Simulation summary

r²SCAN run on Sc5Ge3 in P63/mcm, +0.8% [1-100] uniaxial strain finished: mean transverse strain = -0.158 %
r²SCAN run on scandium orthotantalate in I-4m2, -1.5% [001] uniaxial strain finished: mean transverse strain = 0.372 %
r²SCAN run on Zn4HgSTe4 in R3m, -0.5% [1-100] uniaxial strain finished: mean transverse strain = 0.148 %
r²SCAN run on Mo3Cr2 in P4/mmm, -1.2% uniaxial strain along [001] finished: mean transverse strain = 0.307 %
r²SCAN run on AgPt4Sr2Sb3 in P-4m2, -4.5% [001] uniaxial strain finished: mean transverse strain = 2.056 %
HSE run on Zn2STe in P3m1, +2% [11-20] uniaxial strain finished: mean transverse strain = -0.551 %
GGA-PBEsol run on AgCo4Ti5 in P4/mmm, +0.5% [110] uniaxial strain finished: mean transverse strain = -0.183 %
r²SCAN run on MoTa7 in R-3m, +2.4% [1-100] uniaxial strain finished: mean transverse strain = -0.848 %
r²SCAN run on Ga2Cu2YBa in P-3m1, +2.4% [1-100] uniaxial strain finished: mean transverse strain = -0.723 %